DFT results

When hexagonal La$_{6}$PtAs$_{2}$ (P$\bar{6}$2m, No. 189) is calculated with r2SCAN+rVV10, the mean La Bader volume is 26.5 Å^3, the mean Pt Bader volume is 31.6 Å^3 and the mean As Bader volume is 31.9 Å^3.
We ran r2SCAN on orthorhombic Nb$_{3}$CrB$_{7}$ (Cmcm, No. 63) and found that its bulk modulus is 284 GPa.
We ran r2SCAN on monoclinic KMnMoO$_{4}$F (C2/c, No. 15) and found that its bulk modulus is 49 GPa.
We ran r2SCAN+rVV10 on orthorhombic ZrGeTe$_{4}$ (Cmc2$_{1}$, No. 36) (at 300 K) and found that its v$_{median}$ of heat carriers along the axis of largest κ is 1.4 km s⁻¹ and its median τ of heat-carrying phonons along the κ$_{max}$ direction is 27 ps.
When chalcopyrite ZnGeSb$_{2}$ is calculated with HSE06, the electron effective mass is 0.03 m_0.
We ran HSE06+D3(BJ) on Nb2CdCl6 (C2/m) and found that its enthalpy of formation is -1.24 eV/atom.
We ran LAK on trigonal Cu$_{2}$HfAs$_{2}$ (P$\bar{3}$m1, No. 164) (remark: doubtful: it includes the strain energy of another functional's geometry) and found that its enthalpy of formation is -0.43 eV/atom.
We ran HSE06, as a correction to r2SCAN on a (1 0 $\bar{1}$)-oriented surface of monoclinic NaSrCu$_{2}$ScZrSe$_{6}$ (P2$_{1}$, No. 4) (against: TiO2) (remark: about 1.8 eV less on a face of like energy) and found that its E$_{vac}$ − E$_{VBM}$ (HSE06) is 4.79 eV and its surface HSE06 electron affinity is 3.56 eV.
When monoclinic C$_{12}$H$_{9}$BrO (Cc, No. 9) is calculated with r2SCAN+rVV10, the electron effective mass is 2.20 m_0.
When tetragonal HfZrTa$_{2}$Si$_{2}$ (I4mm, No. 107) is calculated with r2SCAN, the Ta–Ta nearest-neighbor distance is 2.71 Å, the minimum Ta–Si interatomic distance is 2.73 Å, the minimum Zr–Si interatomic distance is 2.77 Å and the minimum Hf–Si interatomic distance is 2.78 Å.
When rocksalt VN (at 4 GPa) is calculated with PBEsol, the D(E) averaged from about 0.2 eV below to about 0.2 eV above E$_{F}$ is 0.777 states/eV per atom and the Fermi velocity averaged over the Fermi surface is 4.662 10⁵ m/s.
We ran revTPSS on CdI2-type CoI$_{2}$ (remark: it relaxed far from the starting structure) and found that its calculated smallest direct gap is 0.60 eV.
When Si on Al's site in MgAl2S4 (R-3m) is calculated with DD-RSH-CAM, the (+/−) CTL above the VBM is 2.36 eV and the (+/−) CTL below the CBM is 1.39 eV.
We ran RS-DDH on Hf2SnSSe5 (P3m1) (+2.4% uniaxial strain along [11-20], other dimensions held) and found that its calculated bandgap energy is 1.10 eV.
When tetragonal TaNb$_{2}$Mo$_{2}$Rh (I4mm, No. 107) (at 16 GPa) is calculated with HSE06, the D(E) averaged from about 0.4 eV below to about 0.4 eV above E$_{F}$ is 0.446 states/eV per atom.
When hexagonal In$_{2}$GaAlO$_{6}$ (P$\bar{6}$m2, No. 187) is calculated with r2SCAN, the bulk modulus is 203 GPa.
When orthorhombic Zn$_{3}$HgS$_{3}$Se (Amm2, No. 38) is calculated with PBEsol, the hole effective mass (harmonic mean over directions) is 0.242 m_0, the VRH shear modulus G is 26.68 GPa, the Hill-averaged Young's modulus is 71.02 GPa, the highest zone-center phonon frequency of the computed cell is 321.2 cm-1, the VRH Poisson's ratio is 0.331 and the polycrystalline P-wave velocity is 4.364 km s⁻¹.
We ran r2SCAN+rVV10 shifted to the HSE06 gap on orthorhombic Ba$_{2}$MgHfSe$_{5}$ (Cmc2$_{1}$, No. 36) and found that its zero-frequency electronic refractive index is 2.50, its optical permittivity ε$_{opt}$ is 6.27, its index of refraction n for 589 nm light is 2.77, its long-wavelength birefringence is 0.157, its optical birefringence at 589 nm is 0.334 and its photon energy at which the direct absorption coefficient reaches 1 μm⁻¹ is 2.04 eV.
We ran HSE06 on a (11$\bar{2}$0)-oriented surface of rhombohedral Y$_{6}$TeO$_{12}$ (R$\bar{3}$, No. 148) (outermost layer Y, subsurface O, from the bulk band edges) and found that its conduction band minimum below the vacuum level is 0.52 eV.
When amorphous Si$_{0.484}$N$_{0.516}$:H (38 at.% H, ρ = 2.031 g/cm³) is calculated with r2SCAN+rVV10 (remark: a learned potential made the glass), the Young's modulus is 78.409 GPa, the bond length averaged over all bonds is 1.741 Å, the per-atom formation energy is -0.634 eV/atom and the pressure (p) is 0.071 GPa.
When neutral antisite Sb on the In sublattice (Sb$_\text{In}$) in hexagonal Ni$_{6}$In$_{2}$SnSb (P$\bar{6}$m2, No. 187) (30-atom cell) is calculated with AM05, the D(E) averaged from about 0.4 eV below to about 0.4 eV above E$_{F}$ is 0.603 states/eV per atom.
We ran PBEsol on tetragonal TaCuGeSi (P4/nmm, No. 129) and found that its lowest optical phonon frequency at Γ (imaginary shown as negative) is 85.66 cm-1, its phonon-limited basal-plane resistivity at 300 K is 37.90 micro-ohm cm, its 300 K lattice-scattering resistivity along c is 85.95 micro-ohm cm, its total EPC strength λ is 0.217 and its electronic mean free path ℓ at 300 K is 9.269 nm.
We ran r2SCAN on orthorhombic CaSeO$_{4}$ (Cmce, No. 64) and found that its modulus of rigidity (G) is 31 GPa and its Young's modulus is 80 GPa.
When SrFeTeO6 (C2) is calculated with r2SCAN with spin–orbit coupling, the magnetization due to electron spin is 0.38 T.
We ran LDA on a (1 1 0)-oriented surface of tetragonal LaScAl$_{2}$ (P4/mmm, No. 123) (12.5 Å film) and found that its calculated bandgap energy is 0.00 eV.
We ran r2SCAN+rVV10 with HSE06 band edges on Tm incorporated on the Te sublattice (Tm$_\text{Te}$) in orthorhombic MgMoTeO$_{6}$ (P2$_{1}$2$_{1}$2, No. 18) and found that its number of unpaired non-4f electrons (q = +1) is 0.00, its number of unpaired non-4f electrons (q = 0) is 1 and its number of unpaired non-4f electrons (q = -1) is 0.00.
When orthorhombic CsNO$_{3}$ (Pmmn, No. 59) is calculated with r2SCAN, the minimum N–O interatomic distance is 1.25 Å and the minimum Cs–O interatomic distance is 3.17 Å.
We ran LDA on orthorhombic Ti$_{3}$Mo$_{2}$WGe$_{2}$Si (Amm2, No. 38) and found that its volume is 14.8 Å³/atom.
We ran SevenNet-0 (machine-learned potential) on orthorhombic Cs$_{2}$SeS$_{2}$ (Cmc2$_{1}$, No. 36) and found that its volume is 38.0 Å³/atom.
We ran r2SCAN on monoclinic Fe$_{2}$CoPt$_{2}$ (C2/m, No. 12) and found that its ω$_{p}$ is 5.33 eV, its square root of the mean-square Fermi velocity is 5.12 ×10⁵ m/s, its figure of merit ρ$_{0λ}$ is 11.9 ×10⁻¹⁶ Ω m², its minimum plasma frequency is 5.28 eV, its largest principal value of ω$_{p}$ is 5.39 eV and its ρ × λ (best axis) is 11.5 ×10⁻¹⁶ Ω m².
We ran r2SCAN on orthorhombic SrCr$_{2}$B$_{6}$ (Immm, No. 71) and found that its density of states at the Fermi level is 0.34 per eV per atom.
When rhombohedral Ca$_{3}$MnCl$_{8}$ (R$\bar{3}$m, No. 166) is calculated with r2SCAN+U+rVV10, the splitting between the top valence band and the next same-spin band is 0.09 eV.